β-Si3N4 (P63/m); DFT (r2SCAN); dimensionless Fröhlich coupling strength for electrons: 1.05; e⁻ polaron binding energy: 129 meV; polaron mass for electrons: 0.65 m_0; αh: 1.36; binding energy E_pol of a hole polaron: 168 meV; hole polaron effective mass: 1.4 m_0
BaCu2Se2 (I4/mmm); DFT (r2SCAN); dimensionless Fröhlich coupling strength for electrons: 0.999; e⁻ polaron binding energy: 19 meV; polaron mass for electrons: 0.33 m_0; average longitudinal optical (LO) phonon energy: 19 meV
K2Li(NH2)3 (P42/m); DFT (r2SCAN); dimensionless Fröhlich coupling strength for electrons: 4.24; e⁻ polaron binding energy: 175 meV; polaron mass for electrons: 1.4 m_0; average longitudinal optical (LO) phonon energy: 39 meV
LiHoSe2 (R-3m); DFT (r2SCAN); dimensionless Fröhlich coupling strength for electrons: 1.61; e⁻ polaron binding energy: 54 meV; polaron mass for electrons: 0.61 m_0; αh: 2.30; binding energy E_pol of a hole polaron: 76 meV; hole polaron effective mass: 1.5 m_0